DFT results

Compound & Symmetry & Functional & Result \\
\hline
Mg3CrAu12 intermetallic & P4/mmm & r²SCAN & electrons per atom (filled shells, Cr 3d) 5.0; band centre from the Fermi level (filled shells, Cr 3d) -1.47 eV; electrons per atom (filled shells, Au 5d) 9.8; band centre from the Fermi level (filled shells, Au 5d) -4.77 eV \\
BaSn2BrF5 & P4/nmm & r²SCAN & electrons per atom (filled shells, Br 4p) 5.5; band centre from the valence band top (filled shells, Br 4p) -1.51 eV; electrons per atom (filled shells, F 2p) 5.7; band centre from the valence band top (filled shells, F 2p) -4.67 eV \\
Li2Mg2PdCuSn2 & P-4m2 & r²SCAN & electrons per atom (filled shells, Pd 4d) 9.5; band centre from the Fermi level (filled shells, Pd 4d) -3.58 eV; electrons per atom (filled shells, Cu 3d) 9.8; band centre from the Fermi level (filled shells, Cu 3d) -3.50 eV; electrons per atom (filled shells, Sn 5s) 1.5; band centre from the Fermi level (filled shells, Sn 5s) -8.00 eV \\
Tl8SI3Cl3 & R-3m & r2SCAN+rVV10 & electrons per atom (filled shells, Tl 6s) 1.9; band centre from the valence band top (filled shells, Tl 6s) -4.26 eV; electrons per atom (filled shells, Tl 6p) 0.9; electrons per atom (filled shells, S 3p) 4.6; band centre from the valence band top (filled shells, S 3p) -1.59 eV; electrons per atom (filled shells, I 5p) 5.2 \\
lithium ytterbium gold oxide LiYb4AuO8 & Cmmm & r²SCAN & electrons per atom (filled shells, O 2p) 4.9; band centre from the valence band top (filled shells, O 2p) -2.59 eV \\
Zr2NbIn intermetallic & P4/mmm & r²SCAN & electrons per atom (filled shells, Zr 4d) 3.0; band centre from the Fermi level (filled shells, Zr 4d) -1.35 eV; electrons per atom (filled shells, Nb 4d) 4.3; band centre from the Fermi level (filled shells, Nb 4d) -1.14 eV; electrons per atom (filled shells, In 5s) 1.1; band centre from the Fermi level (filled shells, In 5s) -5.88 eV \\
NiIr2F9 & P321 & r2SCAN+U & electrons per atom (filled shells, Ni 3d) 8.1; band centre from the Fermi level (filled shells, Ni 3d) -3.81 eV; electrons per atom (filled shells, Ir 5d) 6.7; band centre from the Fermi level (filled shells, Ir 5d) -2.73 eV; electrons per atom (filled shells, F 2p) 5.6; band centre from the Fermi level (filled shells, F 2p) -5.32 eV \\
C17H17ClIN3O & Cc & r2SCAN+rVV10 & electrons per atom (filled shells, C 2p) 2.8; band centre from the valence band top (filled shells, C 2p) -5.43 eV; electrons per atom (filled shells, H 1s) 0.7; band centre from the valence band top (filled shells, H 1s) -6.19 eV; electrons per atom (filled shells, O 2p) 4.2; band centre from the valence band top (filled shells, O 2p) -5.22 eV \\
CaTi2O4-type MgCr2O4 & - & r2SCAN+U & electrons per atom (filled shells, Cr 3d) 4.1; band centre from the valence band top (filled shells, Cr 3d) -2.48 eV; electrons per atom (filled shells, O 2p) 5.1; band centre from the valence band top (filled shells, O 2p) -3.70 eV \\
barium iron gallium oxide Ba3Fe2GaO9 & P-3m1 & r2SCAN+U & electrons per atom (filled shells, Ba 5p) 5.9; band centre from the Fermi level (filled shells, Ba 5p) -9.72 eV; electrons per atom (filled shells, Fe 3d) 5.7; band centre from the Fermi level (filled shells, Fe 3d) -5.64 eV; electrons per atom (filled shells, Ga 4s) 0.5; band centre from the Fermi level (filled shells, Ga 4s) -6.24 eV \\
CsThBS4 & P2_1/m & r2SCAN+rVV10 & electrons per atom (filled shells, Cs 5p) 6.0; band centre from the valence band top (filled shells, Cs 5p) -7.57 eV; electrons per atom (filled shells, Th 6d) 2.2; electrons per atom (filled shells, Th 5f) 0.6; band centre from the valence band top (filled shells, Th 5f) -1.44 eV; electrons per atom (filled shells, B 2p) 2.3 \\
Hf2Zr3P2Te4 & R-3m & r2SCAN+rVV10 & electrons per atom (filled shells, Hf 5d) 3.1; electrons per atom (filled shells, Zr 4d) 3.3; band centre from the Fermi level (filled shells, Zr 4d) -2.88 eV; electrons per atom (filled shells, P 3p) 3.8; band centre from the Fermi level (filled shells, P 3p) -4.36 eV; electrons per atom (filled shells, Te 5s) 1.7 \\
titanium platinum carbide Ti3PtC & Imma & r²SCAN & electrons per atom (filled shells, Ti 3d) 2.8; band centre from the Fermi level (filled shells, Ti 3d) -2.39 eV; electrons per atom (filled shells, Pt 5d) 8.8; band centre from the Fermi level (filled shells, Pt 5d) -4.07 eV; electrons per atom (filled shells, C 2p) 3.5; band centre from the Fermi level (filled shells, C 2p) -3.61 eV \\
ScZr2TiBi2 & I4mm & r²SCAN & electrons per atom (filled shells, Sc 3d) 1.8; band centre from the Fermi level (filled shells, Sc 3d) -1.87 eV; electrons per atom (filled shells, Zr 4d) 3.2; band centre from the Fermi level (filled shells, Zr 4d) -1.51 eV; electrons per atom (filled shells, Ti 3d) 2.9; band centre from the Fermi level (filled shells, Ti 3d) -1.17 eV \\
AcRuSiH & P4/nmm & r²SCAN & electrons per atom (filled shells, Si 3p) 2.7; band centre from the Fermi level (filled shells, Si 3p) -3.14 eV; electrons per atom (filled shells, H 1s) 1.1; band centre from the Fermi level (filled shells, H 1s) -4.17 eV \\
LaPt & Cmcm & r²SCAN & electrons per atom (filled shells, La 5d) 2.1; band centre from the Fermi level (filled shells, La 5d) -2.74 eV; electrons per atom (filled shells, La 4f) 0.2; band centre from the Fermi level (filled shells, La 4f) -2.53 eV; electrons per atom (filled shells, Pt 5d) 8.9; band centre from the Fermi level (filled shells, Pt 5d) -3.38 eV \\
ZrHSeCl & R3m & r2SCAN+rVV10 & electrons per atom (filled shells, Zr 4d) 2.8; band centre from the valence band top (filled shells, Zr 4d) -3.46 eV; electrons per atom (filled shells, H 1s) 1.1; band centre from the valence band top (filled shells, H 1s) -4.90 eV; electrons per atom (filled shells, Se 4p) 4.4; band centre from the valence band top (filled shells, Se 4p) -1.84 eV \\
Na2CaPuSe4 & P2/m & r2SCAN+rVV10 & electrons per atom (filled shells, Pu 6d) 2.4; electrons per atom (filled shells, Pu 5f) 5.1; band centre from the valence band top (filled shells, Pu 5f) -1.20 eV; electrons per atom (filled shells, Se 4p) 4.9; band centre from the valence band top (filled shells, Se 4p) -1.49 eV \\
TlMoO2F3 & Imma & r2SCAN+rVV10 & electrons per atom (filled shells, O 2p) 4.5; band centre from the valence band top (filled shells, O 2p) -2.10 eV; electrons per atom (filled shells, F 2p) 5.5; band centre from the valence band top (filled shells, F 2p) -3.26 eV \\
strontium rhodium phosphide SrRh3P3 & C2/m & r²SCAN & electrons per atom (filled shells, Rh 4d) 8.3; band centre from the Fermi level (filled shells, Rh 4d) -3.60 eV; electrons per atom (filled shells, P 3p) 3.6; band centre from the Fermi level (filled shells, P 3p) -4.38 eV \\
Bi3AsTe2 & C2/c & r2SCAN+rVV10 & electrons per atom (filled shells, As 4p) 3.5; band centre from the Fermi level (filled shells, As 4p) -3.09 eV; electrons per atom (filled shells, Te 5s) 1.9; band centre from the Fermi level (filled shells, Te 5s) -11.63 eV; electrons per atom (filled shells, Te 5p) 4.3; band centre from the Fermi level (filled shells, Te 5p) -3.26 eV \\
K2Mg(NH2)4 & P2_1/c & r²SCAN & electrons per atom (filled shells, K 3p) 6.0; band centre from the valence band top (filled shells, K 3p) -12.81 eV; electrons per atom (filled shells, N 2p) 4.6; band centre from the valence band top (filled shells, N 2p) -2.67 eV; electrons per atom (filled shells, H 1s) 0.4; band centre from the valence band top (filled shells, H 1s) -5.67 eV \\
ordered LiTa0.5Nb0.5Se2 & P-6m2 & r²SCAN & electrons per atom (filled shells, Ta 5d) 4.1; band centre from the valence band top (filled shells, Ta 5d) -3.24 eV; electrons per atom (filled shells, Nb 4d) 4.2; band centre from the valence band top (filled shells, Nb 4d) -3.23 eV; electrons per atom (filled shells, Se 4p) 4.6; band centre from the valence band top (filled shells, Se 4p) -4.42 eV \\
calcium gallium sulfide CaGa2S4 & P2_1/c & r²SCAN & electrons per atom (filled shells, Ga 4s) 0.9; band centre from the valence band top (filled shells, Ga 4s) -7.39 eV; electrons per atom (filled shells, Ga 4p) 1.7; electrons per atom (filled shells, S 3p) 4.8; band centre from the valence band top (filled shells, S 3p) -2.14 eV \\